GGA-PBEsol run on W5Mo3 (Pm) finished: minimum optical phonon frequency ω_min at the Γ point (imaginary modes negative) = 99.99 1/cm, electron-phonon coupling parameter = 0.311, mean free path of electrons at 300 K = 8.688 nm